Simulation summary

r²SCAN run on MnP-type iron monophosphide finished: conventional cell volume = 90.72 Å³, number of formula units Z = 4, volume per atom = 11.34 Å³
rVV10 run on NBrCl in P-1 finished: volume of the conventional unit cell = 158.9 Å³, number of atoms in the cell = 6
r²SCAN run on Bi2MgSc6 in P-62m finished: unit cell volume = 221.0 Å³, number of atoms in the cell = 9
vdW-DF-cx run on BiAsTe in P3m1 finished: unit cell volume (9 atoms) = 270.4 Å³
r2SCAN+D3(BJ) run on scandium(III) telluride (Sc2Te3) in Fmm2 finished: cell volume V (20 atoms) = 608.0 Å³
r²SCAN run on In2PtNi2Sc5 in P4/mbm finished: unit cell volume = 384.8 Å³, number of atoms in the cell = 20
r²SCAN run on hexagonal europium hydroxide finished: unit cell volume (14 atoms) = 127.5 Å³
LDA run on Ga4PAs2Bi in Amm2 finished: unit-cell volume = 376.5 Å³, number of atoms in the cell = 16
r2SCAN+rVV10 run on rubidium dichloroiodide (RbICl2) in R-3m finished: volume of the conventional unit cell (hexagonal axes) = 384.7 Å³, number of atoms in the cell = 12
MACE-MPA-0+D3(BJ) (machine-learned potential) run on Mo4SeS7 in Cm finished: unit-cell volume = 432.9 Å³, number of atoms in the cell = 24
r2SCAN+U run on V4MgO5 in C2/m finished: unit cell volume (20 atoms) = 222.6 Å³, volume per atom = 11.13 Å³
r2SCAN+rVV10 run on Hf3Fe in Pm-3n (remark: not the ground state) finished: unit cell volume = 154.2 Å³, number of formula units Z = 2
LDA run on Pd5AuAs in P4/mmm finished: unit cell volume (Z = 1) = 107.2 Å³, volume per atom = 15.32 Å³
r²SCAN run on VMo2HfC4 in P4/mmm finished: unit-cell volume (8 atoms) = 84.13 Å³
r²SCAN run on Fe7Sc3B2 in R-3m finished: conventional cell volume (hexagonal axes) = 457.2 Å³, number of atoms in the cell = 36, volume per atom = 12.70 Å³
r²SCAN run on Nb2CBi2 in P-3m1 finished: volume of the conventional unit cell (5 atoms) = 106.2 Å³
PBE+U run on HgFe2O4 in I41/amd finished: cell volume = 353.4 Å³, number of formula units Z = 4, volume per atom = 12.62 Å³
r²SCAN run on Be2Zr in P6/mmm finished: volume of the unit cell (3 atoms) = 40.95 Å³
rVV10 run on Pd2LaMg2 in I4/mmm finished: unit-cell volume (10 atoms) = 220.9 Å³
r2SCAN+U run on Mo2La5O12 in C2 finished: unit-cell volume (38 atoms) = 590.1 Å³
LDA run on silicon ditelluride (SiTe2) in I-42d (remark: doubtful: it relaxed to a cell whose proportions differ from the given one's by over 8%) finished: unit-cell volume (12 atoms) = 369.6 Å³
HSE run on sodium bismuth titanate (NaBiTi2O6) in C2/m finished: conventional cell volume (Z = 2) = 306.1 Å³, volume per atom = 15.31 Å³
GGA-PBEsol run on cesium ozonide (CsO3) in P2_1 (remark: doubtful: it relaxed to a cell whose proportions differ from the given one's by over 8%) finished: unit cell volume (Z = 2) = 158.6 Å³
r2SCAN+rVV10 run on K4ZnSb2 in R-3m finished: unit cell volume (hexagonal axes, 21 atoms) = 877.6 Å³
r²SCAN run on AuNi9Sb2 in P4/mmm finished: unit cell volume (12 atoms) = 149.8 Å³
MS-B86bl run on GaAlIn6Ba in P4mm finished: cell volume V = 237.6 Å³, number of formula units Z = 1
SevenNet-0 (machine-learned potential) run on AuNiTa2 in P4mm (remark: doubtful: it relaxed to a cell whose proportions differ from the given one's by over 8%) finished: conventional cell volume (4 atoms) = 65.29 Å³
r²SCAN run on ZnNiPr in P-62m finished: cell volume = 173.2 Å³, number of atoms in the cell = 9
PET-OMAD-S (machine-learned potential) run on SnPb2S2Se in P-3m1 finished: unit cell volume (6 atoms) = 155.1 Å³, volume per atom = 25.86 Å³
r2SCAN+rVV10 run on ZrFr2I6 in Fm-3m finished: volume of the unit cell = 1590 Å³, number of atoms in the cell = 36, volume per atom = 44.18 Å³
r²SCAN run on Ni6Gd3Si2 in Im-3m finished: unit cell volume (Z = 4) = 672.8 Å³
PET-OMat-S (machine-learned potential) run on Ga5N2P3 in R3m finished: conventional cell volume (hexagonal axes) = 511.8 Å³, number of atoms in the cell = 30